- Rb$_3$V$_2$Br$_9$ [P6$_3$/mmc]: r2SCAN + SOC spin magnetization 0.11 T
- Ti$_2$Co [Cmcm]: r2SCAN meta-GGA nearest-neighbour bond length d(Ti–Co) 2.33 Å
- Y$_3$Mg$_3$PtCuAu [P$\bar{6}$]: r2SCAN meta-GGA hyperbolic spectral bandwidth Δ(ħω) 0.00 eV, absorptive part ε$_2$ of the interband dielectric function averaged from 800 to 2500 nm 38
- SrZrO$_3$ [P4mm]: HSE06 hybrid DFT calculated min. direct gap 5.31 eV, calculated band gap including spin-orbit coupling 4.89 eV